Computed values

We ran HSE06 hybrid DFT on tetragonal Be1 Cu2 Si1 Te4 in I-42m and found that its theoretical direct band gap is 1.05 eV.

When monoclinic Ba2 Co5 Ge4 in C2/m is calculated with r2SCAN meta-GGA, the elastic constant C46 is -4.4 GPa.

We ran r²SCAN+rVV10 and r²SCAN on tetragonal Be1 Mg1 Te2 in I-42d and found that its elastic constant C11 is 73.8 GPa, its elastic constant C12 is 37.8 GPa, its elastic constant C13 is 38.7 GPa, its elastic constant C33 is 60.7 GPa, its elastic constant C44 is 31.1 GPa and its elastic constant C66 is 27.9 GPa.

We ran HSE06 hybrid DFT on KHgBrF2 in P21/m and found that its theoretical E_g is 3.70 eV.